Computed values

Crystal; Symmetry; Method; Result
rocksalt cesium iodide; -; LDA; "unit cell volume 416.9 Å³; number of atoms in the cell 8; volume per atom 52.11 Å³"
AuBa2Sb; Amm2, No. 38; PBEsol; unit cell volume (Z = 2) 280.3 Å³
CuFeMn; P4/nmm, No. 129; r2SCAN; "unit cell volume 76.32 Å³; number of formula units Z 2; volume per atom 12.72 Å³"
GaBe2Ta3C; F-43m, No. 216; r2SCAN; "unit cell volume 1474 Å³; number of formula units Z 16"
SnRbCsI6; F-43m, No. 216; LDA; "unit cell volume 1383 Å³; number of atoms in the cell 36"
CsIClF; R3m; r2SCAN; unit cell volume (hexagonal axes, 12 atoms) 395.2 Å³
Tc3C; R-3m; r2SCAN; "unit cell volume (hexagonal axes) 291.1 Å³; number of atoms in the cell 24"
TeCl3AsF6; P21/c, No. 14; r²SCAN+rVV10; "unit cell volume 826.8 Å³; number of formula units Z 4; volume per atom 18.79 Å³"